DFT results

formula; symmetry; system; theory; remark; result
SnSiO4; Cmmm; (010) in-plane biaxial strain of +3%; PBEsol; -; volume 10 A^3/atom
Ti4NbGa3; I4/mmm; (100) slab, 8.7 Å thin film; PBEsol; -; surface energy 2.0 J/m²
Rb2MoBr2F4; I4/mmm; -; r2SCAN+U+rVV10; -; "m* of holes parallel to the (001) plane 7.5 m_0; effective hole mass along the crystallographic c axis 4.4 m_0"
Ni5Ga6; Immm; -; r2SCAN; -; total magnetic moment per atom 0.0 μB per atom
Ta4V2Ge3C3; C2/c; -; r2SCAN; -; "V–C nearest-neighbor distance 2.08 angstrom; Ta–C nearest-neighbor distance 2.17 angstrom; V–Ge nearest-neighbor distance 2.64 angstrom"
Ca3Mg4Ge4; C2/m; neutral Ca vacancy (13-fold site), 33-atom cell; r2SCAN; -; mean density of states in a window of roughly ±0.4 eV centred on E_F 0.184 states/eV per atom
Cs2AgCmI6; Fm-3m; -; r2SCAN+rVV10; -; "⟨V_Bader⟩(Cs) 44.0 Å³; ⟨V_Bader⟩(Ag) 20.0 Å³; mean atomic basin volume of curium from Bader analysis 21.1 Å³; ⟨V_Bader⟩(I) 51.2 Å³"
YbAc2Mg; Fm-3m; -; r2SCAN; -; "n(Yb 5d) per atom summed over filled states 1.7; Yb 5d-band center vs. E_F (occupied states) -1.45 eV; n(Yb 4f) per atom summed over filled states 13.8; Yb 4f-band center vs. E_F (occupied states) -0.40 eV; n(Ac 6d) per atom summed over filled states 2.5; Ac 6d-band center vs. E_F (occupied states) -1.10 eV"
Cs2AgAlSb2; Ibam; -; r2SCAN+rVV10; -; "centre of gravity of the occupied Sb 5s states with respect to the top of the valence band -8.83 eV; n(Sb 5p) per atom summed over filled states 4.2; centre of gravity of the occupied Sb 5p states with respect to the top of the valence band -2.03 eV"
Ba2GaNbO6; Fm-3m; gallium-on-niobium antisite defect; r2SCAN with HSE06 band edges; -; emission linewidth at room temperature for electron capture by the -1 charge state 0.56 eV
NaNd2RuO6; P21/c; at 600 K; r2SCAN; -; "κ_L 1.7 W/m·K; lattice contribution to thermal conductivity in the isotopically pure limit 1.7 W/m·K; lattice thermal conductivity at a grain size of 100 nm 1.5 W/m·K; phononic thermal diffusivity 0.58 mm²/s; heat capacity at constant volume (C_v) 3.02 MJ/(m³ K); heat-capacity-weighted anharmonic phonon linewidth as a percentage of frequency 6.6"
Pt5P2; C2/c; -; r2SCAN; -; "imaginary part of the interband dielectric function at 3 eV 14; imaginary part of the interband dielectric function at 5 eV 9.7"
Ni3Mo/amorphous SiO2 stack; -; -; r2SCAN with HSE06 band edges; "a learned potential made the glass; doubtful"; hole barrier height 4.85 eV
Hf2Zr2S5O; Cm; -; r2SCAN; -; enthalpy of formation -2.0 eV per atom
Pu5S6; C2/m; -; r2SCAN; -; enthalpy of formation -2.2 eV per atom
SrCaCd; P4/nmm; -; PBEsol; -; lowest optical-branch frequency at the BZ center (negative for an imaginary mode) 56.83 cm⁻¹
SbSeCl9; P2_1/m; -; r2SCAN+rVV10; -; "mean Bader charge on antimony atoms 2.35 e; mean Bader charge on selenium atoms 1.33 e; mean Bader charge on chlorine atoms -0.41 e"
WCr8; I4/mmm; -; r2SCAN; -; total magnetic moment per atom 0.0 μB per atom
MgZrCo2; Fm-3m; -; PBEsol+DMFT; -; "long-time d-shell moment in the paramagnet (maximum over sites) 0.137 μ_B; largest instantaneous d-shell magnetic moment 1.391 μ_B; quasiparticle mass enhancement 1.378"
BaCa2O3; Immm; -; AM05; -; lowest optical-branch frequency at the BZ center (negative for an imaginary mode) -103.7 cm⁻¹
BiIn2Te4; P4/nnc; positive charge carriers (holes); HSE06 + spin-orbit coupling; -; "Seebeck coefficient at room temperature and a carrier concentration of 1e+18 cm⁻³ 504 μV/K; Seebeck coefficient at room temperature and a carrier concentration of 1e+19 cm⁻³ 309 μV/K; Seebeck coefficient at room temperature and a carrier concentration of 1e+20 cm⁻³ 130 μV/K; Seebeck coefficient at room temperature and a carrier concentration of 1e+21 cm⁻³ 25 μV/K"
Ba2AuO2F; R-3m; -; PET-OMAD-S (machine-learned potential); -; bulk modulus B_0 46 GPa
IrS2; Pnma; -; r2SCAN; -; "electron Fröhlich parameter α_e 0.125; polaron binding energy E_pol (electron) 4.6 meV; polaron effective mass m*_p (electron) 1.2 m_0; Frohlich coupling strength for holes 0.125; binding energy of the hole polaron 4.6 meV; hole polaron effective mass 1.1 m_0"
Bi4SiSe7; P-3m1; -; r2SCAN+rVV10; -; "bulk-to-shear modulus ratio 1.58; longitudinal sound velocity v_L 3.05 km/s; v_t 1.79 km/s; average sound velocity 1.98 km/s; Debye temperature (Θ_D) 195 K; minimum lattice thermal conductivity κ_min 0.40 W/m·K"
Cs3YF6; I4/mmm; (110) slab, terminated by a half layer of Cs over 2 F; r2SCAN; -; azimuthally averaged tensile surface stress -0.2 N/m
La3BO3N2; Pnma; O on N's site, site 4c at 0.23 0.25 0.53; HSE06; -; "donor level (+/0) above E_v 2.13 eV; donor level (+/0) below E_c 0.01 eV"
Zr3InN; Pmmm; -; r2SCAN; -; "unscreened Drude plasma frequency ħω_p 3.37 eV; minimum unscreened ħω_p over polarizations 2.61 eV; first (lowest) plasmon energy 14.37 eV; solar absorptance at zero transmittance 45 %; daylight transmittance of a 10 nm film 24 %; hyperbolic window width 0.00 eV"
Sr2Pt4AlSi3; P-4m2; -; r2SCAN; -; "⟨V_Bader⟩(Sr) 16.8 Å³; ⟨V_Bader⟩(Pt) 26.0 Å³; ⟨V_Bader⟩(Al) 7.2 Å³; ⟨V_Bader⟩(Si) 13.7 Å³"
Co2P3O10; P21/m; -; r2SCAN+U shifted to the HSE06 gap; -; "index of refraction for b-polarized light (589 nm) 1.16; refractive index n for 589 nm light polarised at 30° to the c axis 1.49; 589 nm refractive index along an indicatrix axis inclined at 22° to a 1.97"
zinc-blende SiGe; -; phosphorus atom occupying a silicon lattice site complexed with a silicon monovacancy, ordered alloy; r2SCAN; "P_Si–v_Si can rearrange into a lower defect; P_Si(+1) can rearrange into a lower defect"; pairing energy for (P_{Si}-V_{Si})^0 from P_{Si}^+ + V_{Si}^- (> 0 is attractive) 0.43 eV
K2HgSnTe4; I-42m; -; r2SCAN+rVV10; -; "ΔE_hull 0.0 meV atom⁻¹; cohesive energy 2.70 eV per atom; density ρ 5.58 g/cm³; spin-orbit-corrected formation energy per atom -0.693 eV per atom"
BaSr3Zn4In4; Pm; -; PBEsol; -; volume 26 A^3/atom